Calculated properties

crystal  space group  theory  abs(d33) [pC/N]
LiNbWO6  R3  r2SCAN, for one domain at 0 K  9.6
wurtzite AlN  P63mc  r2SCAN, for one domain at 0 K  5.0